Calculations on Ba<sub>2</sub>GeS<sub>5</sub>Y [Cmc2<sub>1</sub>] with r2SCAN + SOC (remark: The undoped crystal's own electrons and holes change the coefficient by 10 μV/K or more up to 10²¹ per cm³ at 300 K, up to 10²¹ at 600 K and up to 10²¹ at 900 K, and the second set's often at heavier doping and lower temperature too. Those values, of which some even have their sign reversed, hang on the overlap, and on giving electrons and holes the same relaxation time. r2SCAN can close a real gap. HSE06 gives these bands no gap) yield an intrinsic c-axis conductivity per unit relaxation time (σ<sub>c</sub>/τ) at room temperature of 0.50 ×10¹⁸ per Ω m s, an intrinsic c-axis conductivity per unit relaxation time (σ<sub>c</sub>/τ) at T = 600 K of 0.50 ×10¹⁸ per Ω m s and an intrinsic c-axis conductivity per unit relaxation time (σ<sub>c</sub>/τ) at T = 900 K of 0.51 ×10¹⁸ per Ω m s.
With HSE06 + SOC, we obtain for C<sub>3</sub>KN<sub>3</sub>O<sub>4</sub> [C2/m] an electrical conductivity per relaxation time σ/τ of the undoped material at 900 K of 0.00029 ×10¹⁸ per Ω m s.
Calculations on BaSeTe [Imm2] with HSE06 + SOC yield an undoped electrical conductivity over relaxation time along the a axis at room temperature of 56 ×10¹⁸ per Ω m s, an undoped electrical conductivity over relaxation time along the a axis at 600 K of 55 ×10¹⁸ per Ω m s, an undoped electrical conductivity over relaxation time along the a axis at 900 K of 54 ×10¹⁸ per Ω m s, a relaxation-time-normalized electrical conductivity of the undoped crystal parallel to the b axis at room temperature of 670 ×10¹⁸ per Ω m s, a relaxation-time-normalized electrical conductivity of the undoped crystal parallel to the b axis at 600 K of 650 ×10¹⁸ per Ω m s and a relaxation-time-normalized electrical conductivity of the undoped crystal parallel to the b axis at 900 K of 640 ×10¹⁸ per Ω m s.
With r2SCAN + SOC, we obtain for AgAuO<sub>4</sub>Sr<sub>2</sub> [C2/m] an intrinsic σ/τ along the most conductive axis at 900 K of 0.00071 ×10¹⁸ per Ω m s, an undoped electrical conductivity over relaxation time along the second principal axis at 900 K of 0.00062 ×10¹⁸ per Ω m s and an undoped σ/τ along the least conducting axis at 900 K of 0.00014 ×10¹⁸ per Ω m s.